Calculated properties

optB88-vdW gives ordered BaI1.5Br0.5 in P-3m1 a unit cell volume of 237.0 Å³ and a number of atoms in the cell of 6.
PET-OMat-S (machine-learned potential) gives PrRu3C2 in P6/mmm a unit cell volume (6 atoms) of 78.23 Å³.
MS2 gives FrCsTeCl6 in F-43m a unit-cell volume (36 atoms) of 1215 Å³.
PBE+D3(BJ) gives copper (Cu) a unit cell volume (4 atoms) of 45.67 Å³ and a volume per atom of 11.42 Å³.
PBEsol predicts that YSn2N3 in I4/mmm has a volume of the conventional unit cell (12 atoms) of 170.5 Å³ and a volume per atom of 14.21 Å³.
CHGNet 0.3.0 (machine-learned potential) predicts that orthorhombic sodium hydroxide has a cell volume V of 135.4 Å³ and a number of atoms in the cell of 12.
HSE06 gives indium(III) antimonide (InSb) in P4/nmm a volume of the conventional unit cell (Z = 2) of 116.0 Å³.
r2SCAN+SOC gives RhCu3 in I4/mmm a unit-cell volume (8 atoms) of 97.22 Å³.
r2SCAN predicts that CrAu14Ge in Amm2 has a unit-cell volume (Z = 2) of 558.4 Å³.
r2SCAN gives HoPdGa in Pnma a cell volume of 230.4 Å³, a number of atoms in the cell of 12 and a volume per atom of 19.20 Å³.
r2SCAN+U predicts that Bi2Ni6O11 in P-1 has a unit cell volume (19 atoms) of 214.1 Å³ and a volume per atom of 11.27 Å³.
r2SCAN gives BaLaN4 in C2 a unit cell volume of 195.7 Å³ and a number of formula units Z of 2.
PET-OMAD-S (machine-learned potential) gives NbWMo2 in F-43m a conventional cell volume of 254.4 Å³ and a number of formula units Z of 4.
GFN1-xTB (tight binding) gives ordered W0.25Mo0.75S2 in Pmm2 (remark: doubtful: it relaxed to a cell whose proportions differ from the given one's by over 8%) a unit cell volume (12 atoms) of 210.9 Å³.
r2SCAN+rVV10 gives Zn2GaSe3Br in Pm a unit cell volume of 170.6 Å³ and a number of formula units Z of 1.
PBE predicts that RhPtO4 in Pmmm has a volume of the conventional unit cell of 131.8 Å³ and a number of formula units Z of 2.